Simulation summary

- FeCo7 (Pmmm, No. 47): r²SCAN mean atomic volume 10.9 A^3/atom
- double perovskite La2CuIrO6 (P-1, No. 2): r²SCAN atomisation energy per atom including spin-orbit effects 5.81 eV per atom
- Pd3Pt12Cu (P4/mmm, No. 123): r²SCAN ħω_p 5.41 eV, root-mean-square Fermi velocity 3.50 ×10⁵ m/s, resistivity–mean free path product (ρλ) 6.94 ×10⁻¹⁶ Ω m², lowest Drude plasma frequency 4.81 eV, maximum Drude plasma frequency 5.69 eV, ρλ along the most favorable axis 6.30 ×10⁻¹⁶ Ω m²
- SrInAs (Pnma, No. 62): r²SCAN+rVV10 ρλ product along the least favorable axis 160 ×10⁻¹⁶ Ω m²
- cubic AlP(110)/cubic K2Pt(111), lattice match 2: r²SCAN+rVV10 W_sep 0.272 J m-2, minimum distance across the interface d_min 3.16 Å, interfacial dipole shift 1.51 eV
- monolayer phosphorene on Os(0001): r²SCAN+rVV10 (remark: the sheet didn't stay whole) unrelaxed separation energy per unit area 3.403 J m-2, sheet-to-surface distance 2.021 Å, work function Φ of the contact 5.519 eV, vacuum level (VL) shift due to the added sheet -1.248 eV
- BiGa2Te4 (I4/m, No. 87): r²SCAN+rVV10 valence-band separation Ev1 − Ev2 within the VBM spin channel 0.06 eV
- Si5Se6 (C2/m, No. 12): HSE06 (remark: doubtful: it includes the strain energy of another functional's geometry) enthalpy of formation 0.02 eV per atom
- AuZnI3 (C2/m, No. 12): evGW0@r²SCAN (remark: doubtful: the cell's symmetry or starting geometry may have kept it from a lower structure) strong optical absorption onset E_onset at 10 μm⁻¹ 2.829 eV, 589 nm reflectivity 19.91 %, real refractive index (589 nm) 2.611, absorption index k at 589 nm 0.018, real refractive index (193 nm) 2.390, absorption index k at 193 nm 1.136
- Mg2PtZn3 (R-3m): r²SCAN spectral position of the reflectivity minimum 480 nm, minimum reflectance of the dip 58 %
- BaSrAgBi (F-43m, No. 216): BLYP lowest optical-branch frequency at the BZ center (negative for an imaginary mode) 47.61 cm-1
- Pnna GeAsSe(001) on Cmc21 Si2N2O(110): r²SCAN+rVV10 W_sep 0.72 J m-2, minimum distance across the interface d_min 2.46 Å, interfacial dipole shift -1.51 eV
- Rh2Sn3 (P6_3/mmc, No. 194): r²SCAN mean atomic volume 20.4 A^3/atom
- TiNiAs (Pnma), neutral Ni vacancy, Ni-rich: r²SCAN defect formation energy (no ionic relaxation) 0.67 eV, change in total magnetization 0.0 μB
- amorphous Al55Si45 oxynitride with 36% N: r²SCAN (remark: a learned potential made the glass) energy of formation -2.267 eV per atom
- BaCaAg2As2 (P-3m1, No. 164): optB88-vdW mean atomic volume 25.6 A^3/atom
- Cs3Cu2HgCl9 (P-3m1, No. 164): r²SCAN+rVV10 size of the spin moment per copper atom with spin-orbit interaction included 0.44 μB
- Ti2PtNiGe2 (R3m, No. 160), +1% [0001] uniaxial strain: TASK calculated direct band gap 1.428 eV
- BeB2O4 (P2_1/m, No. 11): r²SCAN enthalpy of formation -2.67 eV per atom
- AgZnAsO4 (I-4, No. 82): MACE-MPA-0 (machine-learned potential) (remark: without LO-TO splitting) highest phonon wavenumber at q = 0 (without LO–TO splitting) 782 cm-1
- Mg5Rh4In (P4/mmm, No. 123): r²SCAN ε′(633 nm) -10, ε2 at 633 nm 15
- cubic BAs, silicon substituting for arsenic complexed with a vacancy on the arsenic sublattice (SiAs–VAs): r²SCAN (remark: Si_As–v_As(-2) can rearrange into a lower defect; v_As(-1) can rearrange into a lower defect) complex binding energy (> 0 is attractive) for (Si_{As}-V_{As})^2- formed from Si_{As}^1- + V_{As}^1- -0.42 eV
- Sr2TeS (P6_3/mmc, No. 194): r²SCAN+rVV10 shifted to the HSE06 gap calculated offset of the absorption onset above the band gap 0.69 eV, threshold energy for direct absorption of 10 per micrometer 3.40 eV, direct-transition absorption coefficient α(589 nm) 0.00 per μm, ideal solar cell efficiency for a 0.5 μm thick absorber with direct absorption only 2.7 %
- BaYPt2P2 (P-3m1, No. 164): r²SCAN enthalpy of formation -1.37 eV per atom
- ScIrCoGa (F-43m, No. 216): SevenNet-0 (machine-learned potential) lowest optical-branch frequency at the BZ center (negative for an imaginary mode) 95.95 cm-1
- NaO (Immm, No. 71): HSE06 calculated energy band gap 3.93 eV
- Ca2Al5F19 (P-1, No. 2): r²SCAN magnetization M 0.00 μB/atom
- RbSnBrCl2 (P2_1/m, No. 11): r²SCAN+rVV10 density-of-states mass of conduction electrons 2.4 mₑ, effective density of states in the conduction band at 300 K 9.6e+19 cm^-3, ΔE to next CB 0.11 eV, mh* 1.0 mₑ, m*_DOS,h 5.0 mₑ, VB effective density of states at 300 K 2.8e+20 cm^-3
- InPSe2S2 (C2, No. 5): r²SCAN and r²SCAN+rVV10 refractive index with the optical electric field at polar angle 57° from the z-axis and azimuthal angle 0° from the x-axis 2.400, refractive index with the optical electric field at polar angle 33° from the z-axis and azimuthal angle 180° from the x-axis 2.443, nb 2.473
- MgZn2Al (Cmcm, No. 63): r²SCAN color coordinate L* 90, color coordinate a* -2, CIELAB b* (+ yellow, − blue) -3, C*ab 4
- Ag2SnSb (C2/m, No. 12), Mössbauer hyperfine parameters of 121Sb: r²SCAN Sb isomer shift δ (vs. InSb) -2.12 mm/s, Sb quadrupole interaction eQV_zz 7.61 mm/s, Vzz(Sb) -17.4 ×10²¹ V/m², η of the EFG at Sb 0.51
- TiCuGa (P63/mmc): r²SCAN ρλ product along the least favorable axis 26.9 ×10⁻¹⁶ Ω m²